r2SCAN meta-GGA gives La₂GaAl₅ (Amm2) a cell volume V of 356.6 Å³, a number of formula units Z of 2 and a volume per atom of 22.29 Å³.
GFN1-xTB (tight binding) gives fluorite-type NiSi₂ a unit cell volume (12 atoms) of 179.7 Å³ and a volume per atom of 14.97 Å³.
PET-OMat-S (machine-learned potential) predicts that Ba₆Tc₂N₆O (R3̄) has a unit-cell volume (hexagonal axes, Z = 3) of 1018 Å³.
HSEsol gives Fe₄CoIr₇ (Cmmm) (remark: not the ground state) a cell volume V (24 atoms) of 320.4 Å³.